trigonal Hf2NiCu3AlGa (space group No. 156), +1.5% equibiaxial strain in (0001) by r2SCAN → ε_⊥ (normal to the (0001) plane) -0.895 %
hexagonal dimanganese nitride (Mn2N) (space group No. 194), +2.4% equibiaxial strain in (0001) by r2SCAN → ε_⊥ (normal to the (0001) plane) -1.288 %